DFT results

1. Cs4Ag3NpBr12 [Im-3m]: r²SCAN+U magnetization 0.050 T, DOS spin polarization at E_F -1 %
2. KSn2VCl8 [P-1]: r²SCAN+U+rVV10 magnetization 0.073 T
3. NiPdVSe4 [Imma]: DFT (r2SCAN) magnetization 0.14 T, DOS spin polarization at E_F 30 %
4. Cl2O2Pu [Pnma]: DFT (r2SCAN) magnetization 0.22 T
5. Al3FeY2 [R-3m]: DFT (r2SCAN) magnetization 0.27 T
6. CuC6H8O4·2H2O [P-1]: r²SCAN+rVV10 magnetization 0.059 T
7. Mn3CoIr12 [P4/mmm]: DFT (r2SCAN) magnetization 0.004 T, DOS spin polarization at E_F -11 %
8. CoCrMn2 [Fm-3m]: DFT (r2SCAN) magnetization 1.15 T, DOS spin polarization at E_F 100 %